At the DD-RSH-CAM level, the Be vacancy in Be2GeP4Sn (I-4, tetragonal) (2c (0, 0.5, 0.25)) (remark: further charges may be stable) shows a transition level above valence band (+2/+1) of 0.43 eV, a transition level below conduction band (+2/+1) of 1.26 eV, a transition level above valence band (+1/-2) of 0.76 eV and a transition level below conduction band (+1/-2) of 0.93 eV. According to HSE06 hybrid DFT, Ti2NbAl5 (Pmm2) has a volume of 15.9 Å³ per atom. At the HSE06 hybrid DFT level, CaPbO3 (Pnma) shows a calculated band gap of 1.71 eV. According to r2SCAN with spin–orbit coupling, Fe6GaY12 (Im-3, cubic) has an orbital moments (spins along a, Y) of -0.003 μB and an orbital moments (spins along a, Fe) of 0.040 μB.